Crystal  Space group  Theory  Mean atomic volume [Å³ per atom]
O8 Pd1 Sn3  Cmmm  HSE06  11.6
Pd1 Si3 Y1  I4mm  r2SCAN  17.2